First-principles data

r²SCAN gives Y2Mn17C3 (space group R3) an Y 4d partial density of states at the Fermi level per eV per Y atom of 0.69, a Mn 3d partial density of states at the Fermi level per eV per Mn atom of 0.75 and a C 2p partial density of states at the Fermi level per eV per C atom of 0.15.

r²SCAN predicts that RbPdS$_{2}$O$_{8}$ (space group P$\bar{1}$) has a local magnetic moment on Pd of 0.37 μB.

rev-vdW-DF2 predicts that Pt$_{2}$HfSe$_{6}$ (space group C2/m) has a formation energy of -0.65 eV/atom.

r²SCAN+rVV10 with HSE06 band edges predicts that orthorhombic InS (101) with a cubic NaBr (110) overlayer has a barrier height for holes going from NaBr to InS of -1.88 eV and a barrier height for electrons going from InS to NaBr of 1.57 eV.